DFT results

Compound, Space group, Theory, Energy gain of the most stable altermagnetic configuration over the lowest non-altermagnetic one [meV per magnetic atom]
VO2 (vanadium oxide), No. 60, r2SCAN+U, -74.0
orthorhombic FeGaO3, -, r²SCAN, -10.2
ScVO(PO4), No. 15, r2SCAN+U, -15.6